Simulation summary

## tetragonal LaOF [P4/nmm]
PBE results
unit cell volume: 98.04 Å³
number of formula units Z: 2
volume per atom: 16.34 Å³

## Nb2Se3 [P21/m]
r2SCAN+D3(BJ)-ATM results
unit cell volume (10 atoms): 202.6 Å³
volume per atom: 20.26 Å³

## GeSi7 [R3m]
PBEsol results
unit cell volume (hexagonal axes): 488.6 Å³
number of formula units Z: 3

## Ag [R3̄m]
PBEsol results
unit cell volume (hexagonal axes): 150.0 Å³
number of atoms in the cell: 9
volume per atom: 16.67 Å³

## Ni₄Rh₃ [C2/m]
PBEsol results
unit cell volume (14 atoms): 164.9 Å³

## RbC₂H [P4/nmm]
r2SCAN+rVV10 results
unit cell volume: 169.1 Å³
number of atoms in the cell: 8

## CuCaSb [P6₃/mmc]
PET-OMat-S (machine-learned potential) results
unit cell volume (Z = 2): 141.3 Å³
volume per atom: 23.55 Å³

## Cd₂Zr [I4₁/amd]
PET-OMat-S (machine-learned potential) results
unit cell volume: 523.5 Å³
number of formula units Z: 8